DFT results

formula & symmetry & method & result \\
\hline
cubic RuPdZn₂ & Fm-3m & r2SCAN & cell volume V 217.2 Å³; number of atoms in the cell 16 \\
tetragonal PrSF & P4/nmm & HSE06 & conventional cell volume (6 atoms) 108.4 Å³ \\
orthorhombic VAu₂ & Cmcm & PBE+D3 & unit cell volume (Z = 4) 192.0 Å³; volume per atom 16.00 Å³ \\
orthorhombic Ir₃Cu₂Zn₃ & Immm & r2SCAN & cell volume V 211.2 Å³; number of formula units Z 2; volume per atom 13.20 Å³ \\